Calculations on HfMoCu (P4/nmm) with hybrid DFT (HSE06) yield a conventional cell volume of 97.40 Å³ and a number of formula units Z of 2.
With PET-OMAD-S (machine-learned potential), we obtain for CuGaSSe (No. 24) a conventional cell volume of 316.8 Å³ and a number of atoms in the cell of 16.